DFT results

cubic AlAs
functional: r2SCAN meta-GGA
unit cell volume (8 atoms): 183.1 Å³
volume per atom: 22.89 Å³

Cu3S2 (space group F-43m)
functional: r2SCAN meta-GGA
unit-cell volume: 1268 Å³
number of atoms in the cell: 80

Al2ZnO4 spinel (space group Fd-3m)
functional: vdW-DF2
conventional cell volume (Z = 8): 566.2 Å³
volume per atom: 10.11 Å³

V2InYO8 (space group I-4)
functional: DFT (PBEsol)
unit cell volume: 270.8 Å³
number of formula units Z: 2
volume per atom: 11.28 Å³

FeCo (space group Cmmm)
functional: DFT (PBEsol)
unit-cell volume (Z = 2): 44.12 Å³

CuKO (space group I4/mmm)
functional: r2SCAN+D3(BJ)
volume of the unit cell (Z = 8): 457.5 Å³

WIn3Sc3O12 (space group R3)
functional: r2SCAN meta-GGA
volume of the unit cell (hexagonal axes, Z = 3): 679.5 Å³

CaIn2I4 (space group C2/m)
functional: r2SCAN meta-GGA
conventional cell volume: 586.8 Å³
number of formula units Z: 2
volume per atom: 41.91 Å³

B32 TlNa
functional: PBE+D3(BJ)
cell volume V: 415.7 Å³
number of formula units Z: 8
volume per atom: 25.98 Å³

SrGeO3 (space group P-1)
functional: r2SCAN meta-GGA
volume of the unit cell: 487.2 Å³
number of formula units Z: 6

ZnCdSeTe (space group R3m)
functional: Stillinger-Weber (force field)
unit-cell volume (hexagonal axes): 334.0 Å³
number of formula units Z: 3
volume per atom: 27.84 Å³

Zn4Mg2Sr (space group I4/mmm)
functional: r2SCAN meta-GGA
volume of the conventional unit cell: 278.0 Å³
number of atoms in the cell: 14